Compound; Space group; Method; Unit cell volume [Å³]; Number of atoms in the cell; Volume per atom [Å³]
B2CaRu3; P6/mmm; r²SCAN; 79.08; 6; 13.18